Simulation summary

| Crystal | Space group | System | Theory | CBM deformation potential E_def [eV] |
|---|---|---|---|---|
| Na2Ga2GeS6 | Fdd2, #43 | - | strained cells' levels (r²SCAN, without spin-orbit coupling) | 1.2 |
| InSbO4 | P21/c | temperature: 300, bands: hse06, carriers: electrons, doping: 19 | strained cells' levels (r²SCAN, without spin-orbit coupling) | 9.1 |
| AgSi2P3 | Cc | temperature: 600, bands: hse06, carriers: electrons, doping: 19 | strained cells' levels (r²SCAN, without spin-orbit coupling) | 2.4 |
| chalcopyrite ZnSiAs2 | I-42d | - | strained cells' levels (r²SCAN, without spin-orbit coupling) | 2.5 |